Calculated properties

With DFT-r2SCAN, we obtain for In₃Pt₂Li₃(112) surface (P-4m2) a specific surface energy of 0.90 J m-2. Calculations on SnBa₂Te₂S₂(10-1) surface (P2₁/m) (terminated by Ba over Te) with r2SCAN+rVV10 yield a specific surface energy of 0.32 J m-2. With r2SCAN+U, we obtain for WYO₄(111) surface (Cmmm) (terminated by O over O and YW) a specific surface energy of 0.95 J m-2. Calculations on Al₄Cu₅(110) surface (I4/mmm) (slab thickness = 5.6 Å) with DFT-r2SCAN yield a specific surface energy of 1.48 J m-2. With DFT-r2SCAN, we obtain for Sr₃BO₃As(10-11) surface (P6₃/mmc) (terminated by a half layer of As over Sr) a specific surface energy of 1.07 J m-2. With r2SCAN+rVV10, we obtain for BiHgSb(100) surface (C2/m) a specific surface energy of 0.39 J m-2. With DFT-r2SCAN, we obtain for Al₄Ir₃Mn(111) surface (Pmmm) a specific surface energy of 1.86 J m-2. With DFT-r2SCAN, we obtain for VMg₂BiO₆(010) surface (Cmcm) (terminated by a half layer of O over BiMg₂) a specific surface energy of 1.22 J m-2. Calculations on MnWZr(011) surface (Imma) with DFT-r2SCAN yield a specific surface energy of 2.52 J m-2. Calculations on Cd₅P₂I₄(100) surface (Pm) with r2SCAN+rVV10 yield a specific surface energy of 0.17 J m-2. With optB86b-vdW, we obtain for the (100) surface of WRu3 (I4/mmm) (9.5 Å film) (remark: doubtful: it includes the strain energy of another functional's geometry) a specific surface energy of 3.49 J m-2. Calculations on caesium telluride(211) surface (Fm-3m) with r2SCAN+rVV10 yield a specific surface energy of 0.27 J m-2. Calculations on Ga₂Co₃Ge(100) surface (Cmmm) with DFT-r2SCAN yield a specific surface energy of 1.35 J m-2. With DFT-r2SCAN, we obtain for Ti₄ScN₅(011) surface (Immm) (terminated by a half layer of N over Ti, N, Ti, N and Sc) a specific surface energy of 1.91 J m-2. With SevenNet-0 (machine-learned potential), we obtain for GaIrGe₂(001) surface (Cmcm) (slab thickness = 11.7 Å) a specific surface energy of 0.59 J m-2. Calculations on ordered BaSe₀.₅S₀.₅(21-34) surface (R-3m) (terminated by Ba₂SeS over Ba₂SeS) with r2SCAN+rVV10 yield a specific surface energy of 0.66 J m-2. With r2SCAN+U, we obtain for the (11-1) surface of Sr2CrSbO6 (C2/m) a specific surface energy of 1.40 J m-2. Calculations on PtIrKSiAs(001) surface (Imm2) with DFT-r2SCAN yield a specific surface energy of 0.35 J m-2. Calculations on Mg₂CuO₃(20-1) surface (C2/m) (terminated by O over Mg) with DFT-r2SCAN yield a specific surface energy of 1.35 J m-2. Calculations on the (110) surface of Ga2NP (Pmc21) (6.1 Å film) with HISS (remark: doubtful: it includes the strain energy of another functional's geometry) yield a specific surface energy of 0.76 J m-2. Calculations on Mn₂Li₂GeAs(001) surface (P4mm) with DFT-r2SCAN yield a specific surface energy of 0.41 J m-2. With DFT-r2SCAN, we obtain for dicopper oxide(100) surface (Cmcm) (slab thickness = 3.7 Å) a specific surface energy of 0.69 J m-2. With HSE12s, we obtain for NiIr₄Ru₄(110) surface (I4/mmm) (slab thickness = 11.3 Å) (remark: doubtful: it includes the strain energy of another functional's geometry) a specific surface energy of 3.76 J m-2. With r2SCAN+rVV10, we obtain for ScTe₄(100) surface (P4/mcc) (remark: perhaps lowered by a distortion) a specific surface energy of 0.30 J m-2. Calculations on GaNiAc(001) surface (P4/nmm) (NM calculation) with DFT-r2SCAN yield a specific surface energy of 0.41 J m-2. With r2SCAN+rVV10, we obtain for Ba₄AsBr₅(100) surface (Immm) (slab thickness = 4.9 Å) a specific surface energy of 0.42 J m-2. Calculations on molybdic oxide(11-20) surface (R3c) (terminated by a half layer of O over a half layer of O and O) with DFT-r2SCAN yield a specific surface energy of 0.61 J m-2. Calculations on cobalt arsenic sulfide(100) surface (P2₁3) (NM calculation) with DFT-r2SCAN yield a specific surface energy of 1.17 J m-2. Calculations on TiSc₂O₅(001) surface (Cmcm) (slab thickness = 5.0 Å) with DFT-r2SCAN yield a specific surface energy of 1.55 J m-2. With DFT-r2SCAN, we obtain for the (0001) surface of TaGe2 (P6222) (ending in TaGe2 over TaGe2) a specific surface energy of 1.86 J m-2. With r2SCAN+rVV10, we obtain for the (10-11) surface of Sr3Nb2O8 (R-3m) (another cut) a specific surface energy of 1.26 J m-2. Calculations on the (010) surface of Ca2Pt2Cd (Immm) (8.7 Å film) with PET-OMat-S (machine-learned potential) yield a specific surface energy of 0.93 J m-2.